Computed values

With PBEsol, we obtain for Ba1 Ca1 Hf2 O6 (#44) (at the lattice parameters of SrCaHf2O6) a lowest optical phonon at the zone centre (negative if imaginary) of -69.68 cm⁻¹, a mean electronic relative permittivity of 4.649 and a long-wavelength refractive index (mean over directions) of 2.156.

Calculations on the point defect Cl(F) in F6 Pd1 Zn1 (#148) with r2SCAN with HSE06 band edges yield a zero phonon line (electron capture at charge +1) of 2.62 eV, a relaxation energy (electron capture at charge +1) of 0.39 eV, a mean phonon energy (electron capture at charge +1) of 41 meV, a lower bound on the Huang Rhys factor (electron capture at charge +1) of 9.4, a classical barrier to nonradiative capture (electron capture at charge +1) of 3.25 eV and an emission peak if radiative (electron capture at charge +1) of 2.24 eV.

With HSE06, we obtain for the (100) face of Ir4 Ru5 (#139) (16.1 Å thick) a density of states within about 0.2 eV of the Fermi level of 0.841 states/eV per atom.

Calculations on La1 Sr3 Te6 Y2 (#12) with r2SCAN+rVV10 yield a plasma frequency of 3.59 eV, a rms Fermi velocity of 6.04 ×10⁵ m/s, a resistivity times mean free path of 23.9 ×10⁻¹⁶ Ω m², a lowest plasma frequency of 2.99 eV, a highest plasma frequency of 3.87 eV and a resistivity times mean free path along best axis of 20.8 ×10⁻¹⁶ Ω m².

Calculations on Br4 Co1 Li1 Na1 (#82) with r2SCAN+U+rVV10 yield a computed band gap of 3.13 eV.

With r2SCAN, we obtain for the (105) face of K1 Ni2 S2 (#139) a surface energy of 0.42 J/m2.

With r2SCAN, we obtain for Os1 Re6 Ru1 (#187) (wavelength: 633, thickness: 10) a least plasma energy over polarisations of 5.88 eV, a ratio of the second-greatest to the greatest of the three principal plasma energies of 0.76, a reflectance at 633 nm of 53 %, a plasmonic quality −ε1/ε2 at 633 nm of 0.00, a lightness L* of 78 and a redness a* of 1.

With r2SCAN shifted to the HSE06 gap, we obtain for O8 S2 Sb1 Tl1 (#147) a refractive index at long wavelengths of 1.83, an electronic permittivity of 3.35, a refractive index at 589 nm of 1.87, a birefringence at long wavelengths of 0.031, a birefringence at 589 nm of 0.030 and a Abbe number of 30.